Calculated properties

According to r2SCAN, MgTi3C2N2 (space group I4/mmm) has a conventional cell volume of 158.7 Å³ and a number of formula units Z of 2.
According to PBEsol, H6InGaN2F6 (space group Cm) has a volume of the unit cell of 317.2 Å³ and a number of formula units Z of 2.
According to r2SCAN, SnIn<sub>2</sub>Ir<sub>2</sub>RuY<sub>3</sub> (space group Amm2) has a unit cell volume of 380.5 Å³ and a number of formula units Z of 2.
According to PET-OMAD-S (machine-learned potential), Pd<sub>3</sub>NiO<sub>4</sub> (space group Fmmm) has a unit-cell volume (Z = 4) of 372.3 Å³.
According to SG4, InNa<sub>2</sub>PS<sub>4</sub> (space group I-42m) has a unit cell volume of 381.9 Å³ and a number of atoms in the cell of 16.
At the optB88-vdW level, SnBaPCl (space group R3m) shows a unit cell volume (hexagonal axes, Z = 3) of 387.4 Å³.
According to r2SCAN, AlPO<sub>4</sub> (space group P-42<sub>1</sub>c) has a unit cell volume (60 atoms) of 1219 Å³ and a volume per atom of 20.32 Å³.
According to r2SCAN, InScN<sub>2</sub> (space group R-3m) has a unit-cell volume (hexagonal axes) of 144.0 Å³ and a number of formula units Z of 3.
According to HSE06, GeO (space group P2<sub>1</sub>3) has a unit-cell volume of 115.3 Å³ and a number of formula units Z of 4.
At the r2SCAN level, InPt (space group P6/mmm) shows a conventional cell volume (6 atoms) of 123.1 Å³.
At the optPBE-vdW level, CdO (space group Fm-3m) shows a volume of the conventional unit cell of 109.9 Å³ and a number of atoms in the cell of 8.
At the r2SCAN+rVV10 level, Be2HgZnTe4 (space group Pmm2) shows a unit cell volume of 212.7 Å³ and a number of formula units Z of 1.